Computed values

compound & space group & functional & ΔHf [eV per atom] \\
\hline
Ga2Zn2MgLa & P-3m1, trigonal & r²SCAN & -0.47 \\